With r²SCAN, we obtain for Ba2ScHO3 (I4mm) a B/G of 1.86, a compressional wave velocity of 5.16 km s⁻¹, a transverse sound velocity of 2.89 km s⁻¹, an average speed of sound of 3.21 km s⁻¹, a Θ$_{D}$ of 374 K and a minimum phonon thermal conductivity of 0.93 W/mK. With r²SCAN, we obtain for Ca5NbN5 (Cm) a B/G of 2.20, a compressional wave velocity of 6.66 km s⁻¹, a transverse sound velocity of 3.54 km s⁻¹, an average speed of sound of 3.96 km s⁻¹, a Θ$_{D}$ of 465 K and a minimum phonon thermal conductivity of 1.2 W/mK. Calculations on Zn2Co3O8 (P-1) with r2SCAN+U yield a B/G of 3.36, a compressional wave velocity of 6.40 km s⁻¹, a transverse sound velocity of 2.95 km s⁻¹, an average speed of sound of 3.33 km s⁻¹, a Θ$_{D}$ of 463 K and a minimum phonon thermal conductivity of 1.5 W/mK. Calculations on Rb$_{2}$NaMnF$_{6}$ (I4/mmm) with r2SCAN+U yield a B/G of 1.76, a compressional wave velocity of 4.53 km s⁻¹, a transverse sound velocity of 2.57 km s⁻¹, an average speed of sound of 2.86 km s⁻¹, a Θ$_{D}$ of 345 K and a minimum phonon thermal conductivity of 0.88 W/mK. With r²SCAN, we obtain for TiVS$_{3}$ (R$\bar{3}$) a B/G of 1.56, a compressional wave velocity of 6.81 km s⁻¹, a transverse sound velocity of 4.00 km s⁻¹, an average speed of sound of 4.44 km s⁻¹, a Θ$_{D}$ of 507 K and a minimum phonon thermal conductivity of 1.2 W/mK. With r²SCAN, we obtain for Y$_{5}$Sn$_{11}$ (Immm) (remark: metallic, and in good metals electrons carry most of the heat) a B/G of 1.78, a compressional wave velocity of 3.99 km s⁻¹, a transverse sound velocity of 2.26 km s⁻¹, an average speed of sound of 2.51 km s⁻¹, a Θ$_{D}$ of 252 K and a minimum phonon thermal conductivity of 0.54 W/mK. With r2SCAN+rVV10, we obtain for CsUO$_{3}$Br (P2$_{1}$/m) a B/G of 1.79, a compressional wave velocity of 2.91 km s⁻¹, a transverse sound velocity of 1.65 km s⁻¹, an average speed of sound of 1.83 km s⁻¹, a Θ$_{D}$ of 191 K and a minimum phonon thermal conductivity of 0.42 W/mK. With r²SCAN, we obtain for BaC$_{2}$O$_{4}$ (P$\bar{1}$) a B/G of 2.59, a compressional wave velocity of 3.90 km s⁻¹, a transverse sound velocity of 1.97 km s⁻¹, an average speed of sound of 2.20 km s⁻¹, a Θ$_{D}$ of 270 K and a minimum phonon thermal conductivity of 0.74 W/mK. With r²SCAN, we obtain for Mg$_{2}$Ag$_{3}$Zn$_{2}$ (C2/m) (remark: metallic, and in good metals electrons carry most of the heat) a B/G of 3.10, a compressional wave velocity of 4.01 km s⁻¹, a transverse sound velocity of 1.90 km s⁻¹, an average speed of sound of 2.14 km s⁻¹, a Θ$_{D}$ of 249 K and a minimum phonon thermal conductivity of 0.67 W/mK. Calculations on La$_{2}$ScAlO$_{6}$ (P2$_{1}$/c) with r²SCAN yield a B/G of 1.84, a compressional wave velocity of 7.09 km s⁻¹, a transverse sound velocity of 3.98 km s⁻¹, an average speed of sound of 4.43 km s⁻¹, a Θ$_{D}$ of 575 K and a minimum phonon thermal conductivity of 1.6 W/mK. Calculations on Ba2GeN (Pnma) with r2SCAN+rVV10 (remark: metallic, and in good metals electrons carry most of the heat) yield a B/G of 1.80, a compressional wave velocity of 3.54 km s⁻¹, a transverse sound velocity of 2.00 km s⁻¹, an average speed of sound of 2.22 km s⁻¹, a Θ$_{D}$ of 219 K and a minimum phonon thermal conductivity of 0.46 W/mK. With r²SCAN, we obtain for Sc$_{4}$CuAl (Cm) (remark: metallic, and in good metals electrons carry most of the heat) a B/G of 1.76, a compressional wave velocity of 5.87 km s⁻¹, a transverse sound velocity of 3.34 km s⁻¹, an average speed of sound of 3.71 km s⁻¹, a Θ$_{D}$ of 401 K and a minimum phonon thermal conductivity of 0.92 W/mK. Calculations on Mg$_{6}$SeS$_{5}$ (C2/m) with r²SCAN yield a B/G of 1.40, a compressional wave velocity of 7.15 km s⁻¹, a transverse sound velocity of 4.33 km s⁻¹, an average speed of sound of 4.78 km s⁻¹, a Θ$_{D}$ of 542 K and a minimum phonon thermal conductivity of 1.3 W/mK. Calculations on ZnSc$_{2}$(SeO$_{3}$)$_{4}$ (Pc) with r²SCAN yield a B/G of 1.82, a compressional wave velocity of 4.29 km s⁻¹, a transverse sound velocity of 2.42 km s⁻¹, an average speed of sound of 2.69 km s⁻¹, a Θ$_{D}$ of 323 K and a minimum phonon thermal conductivity of 0.83 W/mK. Calculations on SrPdPt (Imma) with r²SCAN (remark: metallic, and in good metals electrons carry most of the heat) yield a B/G of 2.53, a compressional wave velocity of 3.96 km s⁻¹, a transverse sound velocity of 2.02 km s⁻¹, an average speed of sound of 2.26 km s⁻¹, a Θ$_{D}$ of 248 K and a minimum phonon thermal conductivity of 0.60 W/mK. Calculations on Sc$_{6}$Pt$_{5}$In (Cmmm) with r²SCAN (remark: metallic, and in good metals electrons carry most of the heat) yield a B/G of 3.66, a compressional wave velocity of 4.17 km s⁻¹, a transverse sound velocity of 1.86 km s⁻¹, an average speed of sound of 2.10 km s⁻¹, a Θ$_{D}$ of 237 K and a minimum phonon thermal conductivity of 0.63 W/mK. Calculations on CaPdCu$_{2}$Si (Imm2) with r²SCAN (remark: metallic, and in good metals electrons carry most of the heat) yield a B/G of 3.06, a compressional wave velocity of 4.83 km s⁻¹, a transverse sound velocity of 2.30 km s⁻¹, an average speed of sound of 2.59 km s⁻¹, a Θ$_{D}$ of 302 K and a minimum phonon thermal conductivity of 0.81 W/mK. With r²SCAN, we obtain for NaBa3Nd3Si6O20 (Ama2) a B/G of 2.10, a compressional wave velocity of 5.82 km s⁻¹, a transverse sound velocity of 3.14 km s⁻¹, an average speed of sound of 3.51 km s⁻¹, a Θ$_{D}$ of 421 K and a minimum phonon thermal conductivity of 1.1 W/mK. Calculations on Cu2AlSeS2 (Cc) with r²SCAN (remark: metallic, and in good metals electrons carry most of the heat) yield a B/G of 3.02, a compressional wave velocity of 5.22 km s⁻¹, a transverse sound velocity of 2.50 km s⁻¹, an average speed of sound of 2.81 km s⁻¹, a Θ$_{D}$ of 314 K and a minimum phonon thermal conductivity of 0.80 W/mK. Calculations on CuFe2(PO4)3 (R-3c) with r2SCAN+U yield a B/G of 2.97, a compressional wave velocity of 7.39 km s⁻¹, a transverse sound velocity of 3.56 km s⁻¹, an average speed of sound of 4.00 km s⁻¹, a Θ$_{D}$ of 523 K and a minimum phonon thermal conductivity of 1.6 W/mK. Calculations on Y$_{2}$RuIn (P4/mmm) with r²SCAN (remark: metallic, and in good metals electrons carry most of the heat) yield a B/G of 2.11, a compressional wave velocity of 4.34 km s⁻¹, a transverse sound velocity of 2.34 km s⁻¹, an average speed of sound of 2.61 km s⁻¹, a Θ$_{D}$ of 272 K and a minimum phonon thermal conductivity of 0.62 W/mK. Calculations on RhPdGa$_{2}$ (C2/m) with r²SCAN (remark: metallic, and in good metals electrons carry most of the heat) yield a B/G of 3.61, a compressional wave velocity of 4.85 km s⁻¹, a transverse sound velocity of 2.18 km s⁻¹, an average speed of sound of 2.46 km s⁻¹, a Θ$_{D}$ of 303 K and a minimum phonon thermal conductivity of 0.88 W/mK. Calculations on Ti5WCo4 (P4/mmm) with r²SCAN (remark: metallic, and in good metals electrons carry most of the heat) yield a B/G of 2.13, a compressional wave velocity of 5.86 km s⁻¹, a transverse sound velocity of 3.15 km s⁻¹, an average speed of sound of 3.51 km s⁻¹, a Θ$_{D}$ of 435 K and a minimum phonon thermal conductivity of 1.2 W/mK. Calculations on CoGaTeO$_{6}$ (P4$_{2}$nm) with r2SCAN+U yield a B/G of 1.83, a compressional wave velocity of 7.79 km s⁻¹, a transverse sound velocity of 4.38 km s⁻¹, an average speed of sound of 4.87 km s⁻¹, a Θ$_{D}$ of 674 K and a minimum phonon thermal conductivity of 2.0 W/mK. Calculations on layered perovskite Na$_{2}$La$_{2}$Ti$_{3}$O$_{10}$ with r²SCAN yield a B/G of 2.00, a compressional wave velocity of 6.75 km s⁻¹, a transverse sound velocity of 3.70 km s⁻¹, an average speed of sound of 4.12 km s⁻¹, a Θ$_{D}$ of 530 K and a minimum phonon thermal conductivity of 1.5 W/mK. With r²SCAN, we obtain for ScHfAl$_{2}$ (Cmmm) (remark: metallic, and in good metals electrons carry most of the heat) a B/G of 1.56, a compressional wave velocity of 5.47 km s⁻¹, a transverse sound velocity of 3.22 km s⁻¹, an average speed of sound of 3.57 km s⁻¹, a Θ$_{D}$ of 399 K and a minimum phonon thermal conductivity of 0.93 W/mK. With r²SCAN, we obtain for TiNb$_{2}$Mo$_{6}$ (P$\bar{1}$) (remark: metallic, and in good metals electrons carry most of the heat) a B/G of 2.66, a compressional wave velocity of 6.09 km s⁻¹, a transverse sound velocity of 3.05 km s⁻¹, an average speed of sound of 3.42 km s⁻¹, a Θ$_{D}$ of 403 K and a minimum phonon thermal conductivity of 1.1 W/mK. With r²SCAN, we obtain for Co$_{6}$GeSi (P4/mmm) (remark: metallic, and in good metals electrons carry most of the heat) a B/G of 2.14, a compressional wave velocity of 6.24 km s⁻¹, a transverse sound velocity of 3.35 km s⁻¹, an average speed of sound of 3.74 km s⁻¹, a Θ$_{D}$ of 497 K and a minimum phonon thermal conductivity of 1.4 W/mK. Calculations on Ti3V3Pd2 (Pmm2) with r²SCAN (remark: metallic, and in good metals electrons carry most of the heat) yield a B/G of 2.13, a compressional wave velocity of 5.93 km s⁻¹, a transverse sound velocity of 3.18 km s⁻¹, an average speed of sound of 3.56 km s⁻¹, a Θ$_{D}$ of 430 K and a minimum phonon thermal conductivity of 1.1 W/mK. With r²SCAN, we obtain for YRhTeO$_{6}$ (P$\bar{3}$1c) a B/G of 2.21, a compressional wave velocity of 6.56 km s⁻¹, a transverse sound velocity of 3.49 km s⁻¹, an average speed of sound of 3.89 km s⁻¹, a Θ$_{D}$ of 499 K and a minimum phonon thermal conductivity of 1.4 W/mK. With r²SCAN, we obtain for Y3Cu6Ga5 (Immm) (remark: metallic, and in good metals electrons carry most of the heat) a B/G of 2.38, a compressional wave velocity of 4.75 km s⁻¹, a transverse sound velocity of 2.47 km s⁻¹, an average speed of sound of 2.76 km s⁻¹, a Θ$_{D}$ of 323 K and a minimum phonon thermal conductivity of 0.83 W/mK. Calculations on NiTeO$_{4}$ (P2/m) with r2SCAN+U+rVV10 yield a B/G of 1.54, a compressional wave velocity of 4.81 km s⁻¹, a transverse sound velocity of 2.84 km s⁻¹, an average speed of sound of 3.14 km s⁻¹, a Θ$_{D}$ of 410 K and a minimum phonon thermal conductivity of 1.1 W/mK.